formula  space group  method  volume of the unit cell (Z = 1) [Å³]
NbW₃CrN₅  P3m1  PW91  101.4